Within DFT (r2SCAN), YAu2Zn3 intermetallic (P6/mmm, no. 191) is found to have an energy above hull (E_hull) of 0.0 meV atom⁻¹, an atomization energy per atom of 3.10 eV atom⁻¹, a density of states at the Fermi level of 0.41 per eV per atom, a Sommerfeld parameter γ from the bare DOS at EF of 5.76 mJ/(mol K²), a mass density of 10.51 g/cm3 and an E_form (SOC) of -0.556 eV atom⁻¹.
Within DFT (r2SCAN), Cu8O7 (Cm) is found to have a constant-volume heat capacity at 50 K of 64 J/(mol K), a constant-volume heat capacity at 100 K of 146 J/(mol K), a constant-volume heat capacity at 200 K of 248 J/(mol K), a constant-volume heat capacity at 298 K of 300 J/(mol K), a constant-volume heat capacity at 600 K of 352 J/(mol K) and a constant-volume heat capacity at 1000 K of 366 J/(mol K).